DFT results

Ti2Ni5 in R-3m / r2SCAN / unit cell volume (hexagonal axes) 256.0 Å³ / number of formula units Z 3
hexagonal CuPt in P-6m2 / PBE / unit cell volume 28.16 Å³ / number of formula units Z 1
CaF2-type Ga2Pt / vdW-DF-cx / unit cell volume 213.9 Å³ / number of formula units Z 4
GaAlBN3 in P3m1 / PET-OMat-S (machine-learned potential) / unit cell volume (6 atoms) 56.81 Å³ / volume per atom 9.468 Å³
PtAl7 in P-1 / EAM (force field) / unit cell volume 125.6 Å³ / number of atoms in the cell 8 / volume per atom 15.71 Å³
tetragonal GaMoRh6 in P4/mmm / r2SCAN / unit cell volume (Z = 1) 111.1 Å³ / volume per atom 13.89 Å³
trigonal AlGaSb3Tl in P3m1 / PBEsol / unit cell volume (Z = 1) 188.3 Å³ / volume per atom 31.38 Å³
triclinic Cd15O8TaTe8 in P1 / r2SCAN / unit cell volume 777.6 Å³ / number of atoms in the cell 32
monoclinic CoFeNiPd in Pm / EAM (force field) (remark: doubtful: it relaxed to a cell whose proportions differ from the given one's by over 8%) / unit cell volume 146.2 Å³ / number of atoms in the cell 12
HfAsP in P4/nmm / SevenNet-l3i5 (machine-learned potential) / unit cell volume 102.8 Å³ / number of formula units Z 2
orthorhombic NdZn2 in Imma / r2SCAN / unit cell volume 253.1 Å³ / number of atoms in the cell 12 / volume per atom 21.09 Å³
Sc2AlN3 in P-3m1 / PW91 / unit cell volume (Z = 1) 63.18 Å³ / volume per atom 10.53 Å³